TcHg<sub>2</sub>AgF<sub>6</sub> [P2/m, monoclinic]
functional: r2SCAN meta-GGA
enthalpy of formation: -1.75 eV atom⁻¹

NbAs(001) on top of hexagonal Co(10-10)
functional: r²SCAN+rVV10
shortest distance across the interface: 2.45 angstrom